[r2SCAN] monoclinic gallia, Si–H defect pair (Si_Ga–H_i): complex binding energy (Si_Ga[1+] + H_i[1+] → (Si_Ga-H_i)[2+], positive if bound) = -0.30 eV